Calculated properties

r²SCAN+rVV10 predicts that Cs₄Au₂(CN)Cl in R3m has a unit cell volume (hexagonal axes) of 874.3 Å³ and a number of formula units Z of 3.

PBEsol gives In2Ga3As3P2 in R3m a cell volume V (hexagonal axes, 30 atoms) of 712.8 Å³.

r²SCAN+rVV10 gives La₈Sb₅Se in I4̄ a cell volume (Z = 2) of 880.0 Å³.

r2SCAN predicts that Pd₅TlSe in P4/mmm has a volume of the conventional unit cell of 119.0 Å³, a number of formula units Z of 1 and a volume per atom of 17.00 Å³.

LDA gives YSn in P2₁/m a unit cell volume of 102.7 Å³ and a number of atoms in the cell of 4.

PBEsol gives Sr4ZnAu in P4/mmm a unit cell volume of 220.0 Å³ and a number of formula units Z of 1.

r2SCAN predicts that NiSn in P6₃/mmc has a volume of the conventional unit cell (Z = 2) of 68.00 Å³.

r2SCAN gives BiMg2SbO6 in R3 a conventional cell volume (hexagonal axes) of 363.3 Å³ and a number of atoms in the cell of 30.

PBE gives NaLaTi₂Se₆ in Amm2 a volume of the unit cell (20 atoms) of 515.9 Å³ and a volume per atom of 25.79 Å³.

r2SCAN gives La₂AgSbO₆ in P2₁/c a conventional cell volume of 288.8 Å³ and a number of formula units Z of 2.

optB86b-vdW predicts that Ga₇Ge₉Te₈ in R3m has a unit-cell volume (hexagonal axes, Z = 3) of 2031 Å³.

r²SCAN+U gives TiNb₂O₄ in P1 a cell volume of 742.1 Å³, a number of atoms in the cell of 63 and a volume per atom of 11.78 Å³.

SevenNet-l3i5+D3(BJ) (machine-learned potential) gives MgTiO₃ in P4mm a cell volume of 62.27 Å³ and a number of atoms in the cell of 5.

PBEsol predicts that ZrRuGa in Imma has a volume of the conventional unit cell of 193.7 Å³ and a number of formula units Z of 4.

PBE predicts that half-Heusler ZrCoSb in F-43m has a cell volume of 226.6 Å³ and a number of formula units Z of 4.

SevenNet-l3i5 (machine-learned potential) gives Ag₂GeO₃ in Cmc2₁ a unit cell volume of 362.9 Å³ and a number of formula units Z of 4.